LaNi2PtB in #74 by r2SCAN => volume of the unit cell (Z = 4) 313.4 Å³
bismoclite (BiOCl) by PBE+D3(BJ) => unit-cell volume (6 atoms) 111.7 Å³
cubic antiperovskite Mg3SbN by r2SCAN => unit cell volume 81.95 Å³, number of atoms in the cell 5
rock-salt CdTe by MS-B86bl => conventional cell volume (Z = 4) 224.0 Å³
CsSmHgTe3 in #63 by r2SCAN+rVV10 => unit cell volume 900.5 Å³, number of formula units Z 4, volume per atom 37.52 Å³
La6AlCrO2 in #225 by PBEsol (remark: doubtful: two programs disagree under PBEsol) => cell volume V 981.7 Å³, number of formula units Z 4
C11H23FeN2SSi2 in #2 by r2SCAN+rVV10 => conventional cell volume 772.0 Å³, number of formula units Z 2, volume per atom 9.650 Å³
AgFeAsCl in #160 by PBEsol (remark: not the ground state) => volume of the conventional unit cell (hexagonal axes, 12 atoms) 201.2 Å³
ReTe2 in #2 by r2SCAN+rVV10 => unit cell volume (12 atoms) 310.7 Å³
TiCdAl2As4 in I-4 by r2SCAN => unit cell volume 389.8 Å³, number of atoms in the cell 16
RhRu4Ni3 in #10 by HSE06 => volume of the unit cell 99.29 Å³, number of atoms in the cell 8, volume per atom 12.41 Å³
Sc4Zn6SiGe in #42 by vdW-DF3-opt2 => cell volume V 799.2 Å³, number of atoms in the cell 48